First-principles data

Formula	Space group	Theory	Result
rhombohedral indium aluminum zinc oxide (InAlZnO4)	R3m	DFT-PBEsol	volume of the conventional unit cell (hexagonal axes, 21 atoms) 236.0 Å³
hexagonal samarium palladium arsenide (SmPdAs)	P63mc	DFT (r2SCAN)	conventional cell volume 124.7 Å³; number of formula units Z 2
LiBiO3	R-3c	vdW-DF	unit cell volume (hexagonal axes) 396.4 Å³; number of atoms in the cell 30
monoclinic copper indium tungsten oxide (CuInW2O8)	P2	DFT-PBEsol	unit-cell volume 138.7 Å³; number of formula units Z 1; volume per atom 11.56 Å³
monoclinic GaSeI	P21/m	r2SCAN+D3(BJ)	volume of the conventional unit cell (6 atoms) 194.2 Å³
FePt2Hg	P4/mmm	DFT-PBE	unit cell volume 64.42 Å³; number of atoms in the cell 4
ScInN2	C2	SevenNet-0 (machine-learned potential)	unit cell volume (32 atoms) 391.8 Å³; volume per atom 12.24 Å³
rhombohedral Al5P3As2	R3m	MACE-MPA-0 (machine-learned potential)	unit cell volume (hexagonal axes, 30 atoms) 650.1 Å³
orthorhombic cesium magnesium copper selenide (CsMgCuSe2)	Cmme	r2SCAN+SOC	unit cell volume (Z = 4) 579.5 Å³; volume per atom 28.97 Å³
triclinic vanadium oxide (V7O12)	P-1	r2SCAN+U	unit cell volume (19 atoms) 191.7 Å³
orthorhombic NiAlAsSe	Pca21	r2SCAN+rVV10	conventional cell volume 325.6 Å³; number of atoms in the cell 16
tetragonal rubidium calcium chloride	P4/mbm	hybrid DFT (HSE06)	unit cell volume (10 atoms) 307.6 Å³
tetragonal magnesium copper oxide (Mg4CuO5)	I4/m	DFT (r2SCAN)	cell volume (Z = 2) 185.2 Å³
monoclinic magnesium silver gallium telluride (MgAgGaTe3)	Cm	PET-MAD-S 1.6 (machine-learned potential)	conventional cell volume 381.1 Å³; number of formula units Z 2
monoclinic Ge2Sb2Se5	Cm	DFT-PBEsol	cell volume V 451.0 Å³; number of formula units Z 2; volume per atom 25.06 Å³
orthorhombic intermetallic Ba2Pt3Ga	Pmm2	PET-OMat-S (machine-learned potential)	volume of the conventional unit cell (Z = 1) 161.5 Å³